BiScS$_{3}$ (space group P2$_{1}$/m, #11), T/K = 600
functional: r2SCAN+rVV10
a-axis lattice thermal conductivity of a single 100 nm grain: 0.95 W/mK
lattice contribution to the thermal conductivity along b within one grain of size 100 nm: 2.0 W/mK
single-grain lattice thermal conductivity κ$_{l}$ (c axis, 100 nm grain): 0.72 W/mK

TiV2B6 (space group P6/mmm)
functional: r²SCAN
principal component of the electric field gradient at the titanium site: 0.89 ×10²¹ V/m²
η$_{Q}$(Ti): 0.00
abs(C$_{Q}$) for Ti: 5.29 MHz
highest zero-field quadrupole resonance frequency of the Ti nuclei: 1.13 MHz
principal component of the electric field gradient at the vanadium site: 2.33 ×10²¹ V/m²
η$_{Q}$(V): 0.00

GdZn (space group Pm-3m)
functional: r²SCAN
second-order elastic constant C$_{11}$: 88.8 GPa
second-order elastic constant C$_{12}$: 48.0 GPa
second-order elastic constant C$_{44}$: 43.9 GPa

BiHfSe (space group C2/m, #12)
functional: r2SCAN+rVV10
L* value: 73
a*: 1
b* value: 4
chroma C*: 4

Ba$_{2}$SnSbO$_{6}$ (space group Fm-3m, #225)
functional: r²SCAN
ΔE$_{f}$: -2.31 eV/atom

La$_{2}$Rh$_{4}$InGa$_{3}$ (space group P-4m2, #115)
functional: r²SCAN
bare intraband plasma frequency ħω_p: 3.77 eV
smallest principal Drude plasma energy ħω_p: 2.89 eV
lowest plasmon frequency: 13.01 eV
plasmonic figure of merit −ε′/ε″ at 633 nm: 0.04
α$_{s}$ (opaque sample): 39 %
luminous transmittance T$_{lum}$ for a 10 nm thin film: 24 %

Pd$_{5}$CdSe (space group P4/mmm, #123)
functional: r²SCAN
G: 46.3 GPa
elastic modulus (E): 126 GPa
Poisson ratio: 0.36
theoretical density: 10.5 g/cm³
bulk modulus −V(∂P/∂V): 145 GPa
universal elastic anisotropy index: 0.31

Sr$_{2}$Ag$_{4}$In$_{3}$Al (space group P-4m2, #115)
functional: r²SCAN
spectral width of the hyperbolic regime: 0.00 eV
interband ε$_{2}$ averaged over 800–2500 nm: 29

Fe$_{7}$Ti$_{5}$O$_{18}$ (space group P1, #1)
functional: r2SCAN+U
ΔE$_{f}$: -2.43 eV/atom

InAl$_{2}$Br$_{8}$ (space group C2/m, #12)
functional: HSE06
theoretical band-gap energy: 0.91 eV

Cu$_{2}$CoSnS$_{4}$ (space group I-42m, #121), geometry: r2SCAN
functional: r2SCANh
theoretical E$_{g}$^dir: 1.46 eV

GdPd$_{2}$Si (space group Pnma, #62), (100) slab, film 7.3 angstroms in thickness
functional: PBEsol
surface energy σ: 1.76 J/m^2

BaPd$_{2}$Sn$_{5}$ (space group Immm, #71)
functional: r²SCAN
spectral width of the hyperbolic regime: 0.00 eV
interband ε$_{2}$ averaged over 800–2500 nm: 45

C2H10N2O6P2Zn2 (space group P21/c), F on O's site, site 4e at 0.43 0.73 0.2, in equilibrium with the phases into which the crystal would decompose
functional: r2SCAN+rVV10 with HSE06 band edges
formation energy (E$_{F}$ = E$_{g}$/2): 1.81 eV

Nb$_{2}$Co$_{2}$Ni (space group Immm, #71)
functional: r²SCAN
average spin moment per Co atom including induced moments: 0.71 μ_B

BaLu$_{2}$S$_{4}$ (space group Pnma, #62), T/K = 300
functional: r²SCAN
50% quantile of the κ$_{L}$-weighted phonon frequency distribution: 42 cm⁻¹
90% quantile of the κ$_{L}$-weighted phonon frequency distribution: 101 cm⁻¹

CaAl$_{2}$Se$_{2}$S$_{2}$ (space group Cccm, #66)
functional: r²SCAN
electron band mass: 0.74 m₀

NaTbS$_{2}$ (space group R-3m, #166), T/K = 300
functional: r²SCAN
cubic anharmonic force as a percentage of the harmonic force at classical thermal displacements: 20
percentage of the inverse lifetime of heat-carrying phonons due to four-phonon collisions: 10
percentage contribution of tunneling to thermal conductivity: 2

Rb$_{2}$AgU$_{3}$Se$_{8}$ (space group Cm, #8)
functional: r2SCAN+rVV10
electronic density of states at the Fermi level N(E$_{F}$): 0.14 per eV per atom

orthorhombic LaScO$_{3}$, Mg at the Sc position
functional: r2SCAN with HSE06 band edges
number of unpaired spins in charge state +1: 0.00
number of unpaired spins in charge state 0: 1
number of unpaired spins in charge state -1: 0.00

Fm-3m CaF2(111) on Fm-3m Mg2Si(111)
functional: r2SCAN+rVV10
W$_{sep}$: 0.498 J/m^2
d$_{min}$ (film–substrate): 2.04 angstrom
interface dipole potential: -0.883 eV

Al(OH)$_{2}$I·2H$_{2}$O (space group C2/c, #15), (110) slab, top layer H, then I, from the bulk band edges
functional: r2SCAN+rVV10
surface EA: 2.41 eV

NbAu$_{2}$ (space group P6/mmm, #191), (10-11) slab
functional: r²SCAN
surface energy σ: 1.67 J/m^2

PrCd(100) on top of ZnSnAs$_{2}$(100)
functional: r2SCAN+rVV10
d$_{min}$ (film–substrate): 2.75 angstrom
interface dipole potential: -1.04 eV

Ba3SbP (space group Cmmm)
functional: r2SCAN+rVV10
E_above_hull: 86 meV per atom
cohesion energy: 3.80 eV/atom
theoretical density: 4.53 g/cm³
SOC-corrected formation energy: -1.196 eV/atom

Ir$_{2}$Cu (space group P-3m1, #164)
functional: r²SCAN
Ir 5d orbital occupancy per atom: 7.9
occupied Ir 5d band center relative to the Fermi level: -3.75 eV
Cu 3d orbital occupancy per atom: 9.7
occupied Cu 3d band center relative to the Fermi level: -2.90 eV

Ba$_{4}$MgSbO$_{8}$ (space group Cmmm, #65)
functional: r²SCAN
theoretical density: 6.09 g/cm³

FeGe$_{2}$C$_{6}$P$_{6}$ (space group P-3, #147), in the FePb$_{2}$C$_{6}$P$_{6}$ lattice
functional: rVV10
G$_{H}$: 7.52 GPa
VRH-averaged elastic modulus E: 17.32 GPa
elastic stiffness coefficient c$_{11}$: 21.50 GPa
elastic stiffness coefficient c$_{12}$: 2.99 GPa
elastic stiffness coefficient c$_{13}$: 4.55 GPa

Y$_{2}$RuZn (space group P4/mmm, #123)
functional: r²SCAN
principal component of the electric field gradient at the zinc site: 0.67 ×10²¹ V/m²
η$_{Q}$(Zn): 0.00
abs(C$_{Q}$) for Zn: 1.97 MHz
highest zero-field quadrupole resonance frequency of the Zn nuclei: 0.590 MHz

YGaAl2N4 (space group Pmm2), +3.6% uniaxial strain along [010]
functional: r²SCAN
longest Al bond length in the first coordination shell: 1.988 angstrom
mean transverse strain ε$_{trans}$: -1.649 %

HfP2O7 (space group Pnnm)
functional: r²SCAN
theoretical density: 3.78 g/cm³
measured: HfP2O7 (Pa-3): density = 4.278 g/cm³ (X-ray)

RaPdCl$_{6}$ (space group R-3m, #166)
functional: optB86b-vdW
ΔE$_{f}$: -1.40 eV/atom